{"compound": "Sc0.25Y0.75AlO3", "space_group": "Pnma", "system": "random alloy", "method": "hybrid DFT (HSE06)", "calculated band gap Eg [eV]": 6.57}